Simulation summary

Within PBEsol, Cd2SSe [No. 187] is found to have a volume of the unit cell of 85.55 Å³ and a number of formula units Z of 1.